DFT results

## Pr₂OBr₂ (P-4m2), (001) face
r2SCAN+rVV10 results
specific surface energy: 0.25 J m⁻²

## Os₄GeSi₃ (R-3m), (01-15) face
DFT-r2SCAN results
specific surface energy: 1.88 J m⁻²

## LiCuSb2S4 (Pm), (101) surface
DFT-r2SCAN results
specific surface energy: 0.19 J m⁻²

## rhombohedral AlBiO₃ (R3c), (11-20) face
r2SCAN+rVV10 results
remark: perhaps lowered by a distortion
specific surface energy: 1.27 J m⁻²

## Al₂Fe₈Si (C2/m), (001) face, 10.6 Å thin film
SevenNet-0 (machine-learned potential) results
specific surface energy: 2.17 J m⁻²

## CoMnSi₂ (P2₁), (110) face, non-spin-polarized
DFT-PBEsol results
specific surface energy: 2.57 J m⁻²

## La4In3 (R-3), (10-10) surface, 8.4 Å film
r2SCAN+SOC results
remark: doubtful: it includes the strain energy of another functional's geometry
specific surface energy: 0.81 J m⁻²

## SnFeCu₂S₄ (P-42m), (001) face, terminated by a half layer of Cu over 2 S
DFT-r2SCAN results
specific surface energy: 0.43 J m⁻²